Computed values

| Crystal | Space group | Theory | Result |
|---|---|---|---|
| Zr6CuBi2 | P-62m | DFT (r2SCAN) | rms thermal displacement of Zr atoms parallel to c at 298 K 0.082 Å; root-mean-square displacement of zirconium perpendicular to the c axis at 298 K 0.072 Å; rms thermal displacement of Cu atoms parallel to c at 298 K 0.077 Å; root-mean-square displacement of copper perpendicular to the c axis at 298 K 0.087 Å; rms thermal displacement of Bi atoms parallel to c at 298 K 0.073 Å; root-mean-square displacement of bismuth perpendicular to the c axis at 298 K 0.070 Å |
| Ba<sub>2</sub>MgWO<sub>6</sub>(110)/BaSnO<sub>3</sub>(110) junction, fit 2 | - | r2SCAN+rVV10 with HSE06 band edges | valence-band edge of Ba<sub>2</sub>MgWO<sub>6</sub> above that of BaSnO<sub>3</sub> -0.0878 eV; conduction-band edge of Ba<sub>2</sub>MgWO<sub>6</sub> above that of BaSnO<sub>3</sub> 1.62 eV |
| Mg<sub>2</sub>CdO<sub>3</sub> | Cc, no. 9 | DFT (r2SCAN) | rms displacement u<sub>rms</sub> of Mg along [100] at T = 298 K 0.082 Å; root mean square displacement (RMSD) of Mg along the crystallographic b axis at 298 K 0.081 Å; rms thermal displacement of Mg atoms parallel to c at 298 K 0.084 Å; rms displacement u<sub>rms</sub> of Cd along [100] at T = 298 K 0.093 Å; root mean square displacement (RMSD) of Cd along the crystallographic b axis at 298 K 0.092 Å; rms thermal displacement of Cd atoms parallel to c at 298 K 0.098 Å |
| Ca2NiIr3Si4 | P-4m2 | DFT (r2SCAN) | perceptual lightness L* 81; a* 5; CIE b* 10; C*<sub>ab</sub> 11 |
| LuCuGe | P6<sub>3</sub>mc, no. 186 | MS0 | volume 17.3 Å³/atom |
| LaNiCuGa2 | P4/nmm | DFT (r2SCAN) | real relative permittivity (n² − k²) at 633 nm -6.6; imaginary permittivity ε″ at 633 nm 13 |
| Ag17CuIn9Al9O36 | P3m1 | r2SCANh | net magnetization 0.00 μB per atom |
| Ba<sub>2</sub>Ni<sub>4</sub>Ga<sub>3</sub>Sn | P-4m2, no. 115 | DFT (r2SCAN) | Ba 5p orbital occupancy per atom 5.9; E<sub>F</sub>-referenced center of mass of the occupied Ba 5p partial DOS -13.14 eV; Ni 3d orbital occupancy per atom 9.0; E<sub>F</sub>-referenced center of mass of the occupied Ni 3d partial DOS -1.58 eV; Ga 4s orbital occupancy per atom 1.5; E<sub>F</sub>-referenced center of mass of the occupied Ga 4s partial DOS -6.22 eV |
| bilayer Nb2CuSe4 | - | r2SCAN+rVV10 | perpendicular interlayer spring constant per unit area (k<sub>⊥</sub>) 73.4 GPa/nm; k<sub>s</sub> 10.6 GPa/nm; interlayer gap measured between outermost atom centers 3.148 Å |
| InAl<sub>3</sub>BAs<sub>5</sub> | R3m, no. 160 | DFT (r2SCAN) | formation energy from the elements -0.30 eV/atom |
| Mo2SSe2Te | R3m | rVV10 | lowest zone-centre optic mode frequency (negative when imaginary) 26.11 cm^-1 |
| Ag2In2GeSe6 | Cc | r2SCAN+rVV10 | bulk elastic modulus 35 GPa |